[r2SCAN] Sr3NF3 (Pm-3m), (210) face, terminated by a half-occupied layer of SrF2, with Sr2NF beneath: empty surface states below conduction bottom = 0.74 eV, tensile surface stress averaged over directions = 0.2 N/m
[r2SCAN+rVV10] C7H6AgF3N4O3S (P21), (100) face, CO-terminated, with F beneath: empty surface states below conduction bottom = 0.25 eV, tensile surface stress averaged over directions = 0.1 N/m
[r2SCAN] SnB4O7 (Pmn21), (110) face, O-terminated, with Sn beneath: empty surface states below conduction bottom = 0.33 eV, tensile surface stress averaged over directions = 0.4 N/m
[r2SCAN] Cu2MoO5 (C2/m), (100) face, terminated by 2 O, with Cu beneath: empty surface states below conduction bottom = 0.52 eV, tensile surface stress averaged over directions = 1.8 N/m
[r2SCAN] Li3TaO4 (Pmn21), (110) face, Li-terminated, with O and Li beneath: empty surface states below conduction bottom = 0.18 eV, tensile surface stress averaged over directions = -0.3 N/m
[r2SCAN] ordered Sn0.25Ge0.5Si0.25 (I-42d), (001) face, terminated by a half-occupied layer of Ge, with SnSi beneath: empty surface states below conduction bottom = 0.33 eV, tensile surface stress averaged over directions = 1.2 N/m
[r2SCAN] Ba3CdTa2O9 (P-3m1), (0001) face, terminated by a half-occupied layer of Cd, with Ba beneath: empty surface states below conduction bottom = 2.37 eV, tensile surface stress averaged over directions = -0.2 N/m